the study of a defect (r²SCAN, against HSE06's band edges) predicts that Ga on Ge's site in diamond-cubic Ge (Fd-3m) has a defect's formation energy in mid-gap, under the growth that favours it of -0.20 eV. the study of a defect (r²SCAN, against HSE06's band edges) gives interstitial H (H_{i}) in ZnBe3Te4 (Pmn21) a defect's formation energy in mid-gap, under the growth that favours it of 1.59 eV. the study of a defect (r²SCAN, against HSE06's band edges) predicts that Si on In's site in In4AlAs5 (I-4m2) has a defect's formation energy in mid-gap, under the growth that favours it of 0.10 eV. the study of a defect (r²SCAN, against HSE06's band edges) predicts that interstitial O (O_{i}) in PdSi64 (P-43m) has a defect's formation energy in mid-gap, under the growth that favours it of 1.93 eV and an interstitial's formation energy in mid-gap, from its element of -2.60 eV. the study of a defect (r²SCAN, against HSE06's band edges) gives interstitial Be (Be_{i}) in Ca3Ta2O8 (I41/a) a defect's formation energy in mid-gap, under the growth that favours it of -0.96 eV and an interstitial's formation energy in mid-gap, from its element of -2.30 eV. the study of a defect (r²SCAN, against HSE06's band edges) gives interstitial S (S_{i}) in CoSb2-type iridium pernitride a defect's formation energy in mid-gap, under the growth that favours it of 9.72 eV and an interstitial's formation energy in mid-gap, from its element of 8.88 eV. the study of a defect (r²SCAN, against HSE06's band edges) gives a N atom occupying a Se lattice site (N_{Se}) in ordered AgGaSe1.5S0.5 (C2) a defect's formation energy in mid-gap, under the growth that favours it of 2.54 eV. the study of a defect (r²SCAN+rVV10, against HSE06's band edges) gives a Ni atom occupying a Ga lattice site (Ni_{Ga}) in AgGaTeS (Cc) a defect's formation energy in mid-gap, under the growth that favours it of 0.79 eV. the study of a defect (r²SCAN, against HSE06's band edges) gives interstitial Cl (Cl_{i}) in scheelite-type bismuth arsenate a defect's formation energy in mid-gap, under the growth that favours it of 4.30 eV and a mid-gap cost of interstitial Cl from its element of 3.10 eV. the study of a defect (r²SCAN+rVV10, against HSE06's band edges) gives a Bi self-interstitial (Bi_{i}) in Ba2CaBi2 (Cmc21) a defect's formation energy in mid-gap, under the growth that favours it of 1.75 eV and an interstitial's formation energy in mid-gap, from its element of 0.32 eV. the study of a defect (r²SCAN+rVV10, against HSE06's band edges) predicts that Mg on Al's site in In7AlAs8 (F-43m) has a defect's formation energy in mid-gap, under the growth that favours it of 0.30 eV and a defect's formation energy in mid-gap on its cheapest site, under the growth that favours it of 0.30 eV. the study of a defect (r²SCAN, against HSE06's band edges) predicts that interstitial Cu (Cu_{i}) in ordered In0.5GaAl0.5O3 (C2/c) has a defect's formation energy in mid-gap, under the growth that favours it of 1.55 eV and a mid-gap cost of interstitial Cu from its element of 1.55 eV. the study of a defect (r²SCAN+rVV10, against HSE06's band edges, with one trapped carrier's self-interaction removed) gives a Li atom occupying a Be lattice site (Li_{Be}) in Be2SiS4 (I-4) a defect's formation energy in mid-gap, under the growth that favours it of 0.19 eV. the study of a defect (r²SCAN, against HSE06's band edges) predicts that Cu on Ca's site in Ca3Si2O7 (P21/c) has a defect's formation energy in mid-gap, under the growth that favours it of 0.79 eV. the study of a defect (r²SCAN, against HSE06's band edges) gives V on Cu's site in Cu3In2GaSe6 (C2) a defect's formation energy in mid-gap, under the growth that favours it of 1.13 eV. the study of a defect (r²SCAN+rVV10, against HSE06's band edges, with one trapped carrier's self-interaction removed) predicts that a Cd atom occupying an In lattice site (Cd_{In}) in In2SCl4 (P-1) has a defect's formation energy in mid-gap, under the growth that favours it of 0.63 eV.